DFT results

PbNiV2O8 in C2/m by r2SCAN+U -> magnetic moment per formula unit 0.00 μB
KLi9Ba17Sc9Si18 in Pmm2 by r2SCAN+rVV10 -> magnetic moment per formula unit 0.00 μB